DFT results

[r2SCAN+rVV10] melt-quenched amorphous GeSiTeSe (atomic ratio Ge:Si:Te:Se = 11:5:68:16) (remark: a learned potential made the glass): harmonic cV at 100 K = 0.178 J/(g K), harmonic cV at 150 K = 0.200 J/(g K), harmonic cV at 200 K = 0.211 J/(g K), harmonic cV at 250 K = 0.217 J/(g K), harmonic cV at 300 K = 0.220 J/(g K), harmonic cV at 400 K = 0.224 J/(g K)
[r2SCAN+rVV10] melt-quenched amorphous Si–La–O (22.1 at.% Si, 13.5 at.% La and 64.4 at.% O) (remark: a learned potential made the glass): harmonic cV at 500 K = 0.588 J/(g K), harmonic cV at 600 K = 0.617 J/(g K)
[r2SCAN+rVV10] melt-quenched amorphous Si–La–O (23 at.% Si, 12.4 at.% La and 64.6 at.% O) (remark: a learned potential made the glass): harmonic cV at 500 K = 0.609 J/(g K), harmonic cV at 600 K = 0.640 J/(g K)
[r2SCAN+rVV10] melt-quenched amorphous Al–B–Si–O–N (21.1 at.% Al, 16.8 at.% B, 5.2 at.% Si, 37.1 at.% O and 20 at.% N) (remark: a learned potential made the glass): harmonic cV at 100 K = 0.225 J/(g K), harmonic cV at 150 K = 0.396 J/(g K), harmonic cV at 200 K = 0.552 J/(g K), harmonic cV at 250 K = 0.686 J/(g K), harmonic cV at 300 K = 0.798 J/(g K), harmonic cV at 400 K = 0.968 J/(g K)
[r2SCAN+rVV10] melt-quenched amorphous Sn–Al–In–Zn–O (27.6 at.% Sn, 2.4 at.% Al, 2.4 at.% In, 2.4 at.% Zn and 65 at.% O) (remark: a learned potential made the glass): harmonic cV at 100 K = 0.159 J/(g K), harmonic cV at 150 K = 0.240 J/(g K), harmonic cV at 200 K = 0.304 J/(g K), harmonic cV at 250 K = 0.352 J/(g K), harmonic cV at 300 K = 0.388 J/(g K), harmonic cV at 400 K = 0.433 J/(g K)
[r2SCAN+rVV10] melt-quenched amorphous GeAsSe (atomic ratio Ge:As:Se = 15:35:50) (remark: a learned potential made the glass): harmonic cV at 100 K = 0.219 J/(g K), harmonic cV at 150 K = 0.265 J/(g K), harmonic cV at 200 K = 0.288 J/(g K), harmonic cV at 250 K = 0.301 J/(g K), harmonic cV at 300 K = 0.308 J/(g K), harmonic cV at 400 K = 0.315 J/(g K)
[r2SCAN+rVV10] melt-quenched amorphous Hf–Ta–Al–O (18.4 at.% Hf, 8.9 at.% Ta, 5.6 at.% Al and 67.2 at.% O) (remark: a learned potential made the glass): harmonic cV at 500 K = 0.358 J/(g K), harmonic cV at 600 K = 0.372 J/(g K)
[r2SCAN+rVV10] melt-quenched amorphous In–Ga–Zn–O (30.8 at.% In, 7.3 at.% Ga, 2.4 at.% Zn and 59.5 at.% O) (remark: a learned potential made the glass): harmonic cV at 500 K = 0.440 J/(g K), harmonic cV at 600 K = 0.452 J/(g K)
[r2SCAN meta-GGA] a-NiWIrB (atomic ratio Ni:W:Ir:B = 50:24:14:12) (remark: a learned potential made the glass): harmonic cV at 100 K = 0.136 J/(g K), harmonic cV at 150 K = 0.177 J/(g K), harmonic cV at 200 K = 0.199 J/(g K), harmonic cV at 250 K = 0.212 J/(g K), harmonic cV at 300 K = 0.221 J/(g K), harmonic cV at 400 K = 0.230 J/(g K)
[r2SCAN meta-GGA] melt-quenched amorphous TiSiN (atomic ratio Ti:Si:N = 55:20:25) (remark: a learned potential made the glass): harmonic cV at 100 K = 0.233 J/(g K), harmonic cV at 150 K = 0.370 J/(g K), harmonic cV at 200 K = 0.465 J/(g K), harmonic cV at 250 K = 0.528 J/(g K), harmonic cV at 300 K = 0.571 J/(g K), harmonic cV at 400 K = 0.621 J/(g K)
[r2SCAN+rVV10] melt-quenched amorphous Al–Mg–La–O (29.4 at.% Al, 10.1 at.% Mg, 2.5 at.% La and 58 at.% O) (remark: a learned potential made the glass): harmonic cV at 100 K = 0.224 J/(g K), harmonic cV at 150 K = 0.385 J/(g K), harmonic cV at 200 K = 0.525 J/(g K), harmonic cV at 250 K = 0.638 J/(g K), harmonic cV at 300 K = 0.725 J/(g K), harmonic cV at 400 K = 0.844 J/(g K)
[r2SCAN+rVV10] melt-quenched amorphous Si–Mg–O (30.3 at.% Si, 4.5 at.% Mg and 65.2 at.% O) (remark: a learned potential made the glass; the cells have voids): harmonic cV at 500 K = 0.981 J/(g K), harmonic cV at 600 K = 1.05 J/(g K)
[r2SCAN meta-GGA] melt-quenched amorphous WTaCoN (atomic ratio W:Ta:Co:N = 46:29:10:15) (remark: a learned potential made the glass): harmonic cV at 500 K = 0.165 J/(g K), harmonic cV at 600 K = 0.167 J/(g K)
[r2SCAN meta-GGA] a-CoFeB (atomic ratio Co:Fe:B = 75:11:14) (remark: a learned potential made the glass): harmonic cV at 500 K = 0.459 J/(g K), harmonic cV at 600 K = 0.465 J/(g K)
[r2SCAN meta-GGA] a-CoZrMoB (atomic ratio Co:Zr:Mo:B = 62:9:6:23) (remark: a learned potential made the glass): harmonic cV at 100 K = 0.212 J/(g K), harmonic cV at 150 K = 0.296 J/(g K), harmonic cV at 200 K = 0.348 J/(g K), harmonic cV at 250 K = 0.381 J/(g K), harmonic cV at 300 K = 0.403 J/(g K), harmonic cV at 400 K = 0.429 J/(g K)
[r2SCAN meta-GGA] a-FeWB (atomic ratio Fe:W:B = 61:5:34) (remark: a learned potential made the glass): harmonic cV at 100 K = 0.199 J/(g K), harmonic cV at 150 K = 0.295 J/(g K), harmonic cV at 200 K = 0.359 J/(g K), harmonic cV at 250 K = 0.403 J/(g K), harmonic cV at 300 K = 0.433 J/(g K), harmonic cV at 400 K = 0.470 J/(g K)